## Gd3Co4Sn13 (Pm-3n)
r2SCAN results
elastic stiffness constant C11: 162 GPa
elastic stiffness constant C12: 52.6 GPa
elastic stiffness constant C44: 43.6 GPa

## monoclinic CuAs2F8 (C2/m, #12)
r²SCAN+rVV10 results
remark: elastically unstable
elastic stiffness constant C11: 45.0 GPa
elastic stiffness constant C12: -1.5 GPa
elastic stiffness constant C13: 15.2 GPa
elastic stiffness constant C22: 28.4 GPa
elastic stiffness constant C23: 2.8 GPa
elastic stiffness constant C33: 38.7 GPa

## hexagonal Fe6Si2B (P-62m, #189)
r2SCAN results
elastic stiffness constant C11: 348 GPa
elastic stiffness constant C12: 157 GPa
elastic stiffness constant C13: 151 GPa
elastic stiffness constant C33: 270 GPa
elastic stiffness constant C44: 138 GPa

## SrAuIn6 (P4/mmm)
r2SCAN results
elastic stiffness constant C11: 60.5 GPa
elastic stiffness constant C12: 38.8 GPa
elastic stiffness constant C13: 44.2 GPa
elastic stiffness constant C33: 74.0 GPa
elastic stiffness constant C44: 19.1 GPa
elastic stiffness constant C66: 16.5 GPa

## monoclinic ordered Ga0.75Al0.25N (Cm, #8)
r2SCAN results
elastic stiffness constant C46: -7.3 GPa

## monoclinic nickel gold fluoride (NiAu2F8) (P21/c, #14)
r²SCAN+U results
elastic stiffness constant C46: 1.1 GPa

## monoclinic La2Fe2Si2C (C2/m, #12)
r2SCAN results
elastic stiffness constant C11: 184 GPa
elastic stiffness constant C12: 27.2 GPa
elastic stiffness constant C13: 31.0 GPa
elastic stiffness constant C22: 191 GPa
elastic stiffness constant C23: 63.5 GPa
elastic stiffness constant C33: 136 GPa

## SrLaCuTe2Se (Cmcm)
r²SCAN+rVV10 results
elastic stiffness constant C44: 18.1 GPa
elastic stiffness constant C55: 25.7 GPa
elastic stiffness constant C66: 35.3 GPa

## RhZnIn (Cmcm)
r2SCAN results
remark: elastically unstable
elastic stiffness constant C11: 199 GPa
elastic stiffness constant C12: 99.5 GPa
elastic stiffness constant C13: 119 GPa
elastic stiffness constant C22: 157 GPa
elastic stiffness constant C23: 90.6 GPa
elastic stiffness constant C33: 208 GPa

## monoclinic Ba8SrAu4 intermetallic (C2/m, #12)
r2SCAN results
elastic stiffness constant C44: 7.2 GPa
elastic stiffness constant C55: 6.3 GPa
elastic stiffness constant C66: 5.6 GPa
elastic stiffness constant C15: 1.0 GPa
elastic stiffness constant C25: 2.9 GPa
elastic stiffness constant C35: -0.2 GPa

## orthorhombic sodium phosphide (NaP5) (Pnma, #62)
r2SCAN results
elastic stiffness constant C11: 79.7 GPa
elastic stiffness constant C12: 11.2 GPa
elastic stiffness constant C13: 38.8 GPa
elastic stiffness constant C22: 146 GPa
elastic stiffness constant C23: 7.5 GPa
elastic stiffness constant C33: 47.5 GPa

## tetragonal lanthanum magnesium silicide (LaMg2Si2) (P4/mmm, #123)
r2SCAN results
elastic stiffness constant C11: 136 GPa
elastic stiffness constant C12: 45.3 GPa
elastic stiffness constant C13: 22.9 GPa
elastic stiffness constant C33: 172 GPa
elastic stiffness constant C44: 46.7 GPa
elastic stiffness constant C66: 62.7 GPa